LiAgCrO4 (space group I-4, tetragonal) by PBEsol → cell volume (Z = 2) 200.0 Å³
Sr2TaTcO6 (space group Fm-3m, cubic) by r2SCAN → cell volume (Z = 4) 511.6 Å³
MoN (space group P6_3/mmc, hexagonal) by r2SCAN → cell volume 79.92 Å³, number of atoms in the cell 8
SrSn3Se4 (space group Cmmm, orthorhombic) by r2SCAN → cell volume (16 atoms) 455.0 Å³
Pd3Te (space group I-4, tetragonal) by r²SCAN+SOC → cell volume (32 atoms) 557.1 Å³
Ag6SbAsO8 (space group P23) by LDA → cell volume (16 atoms) 225.2 Å³
SiO2 (space group I4_1/amd, tetragonal) by r2SCAN → cell volume (12 atoms) 102.4 Å³, volume per atom 8.531 Å³
β-Ge3N4 by LDA → cell volume (14 atoms) 171.7 Å³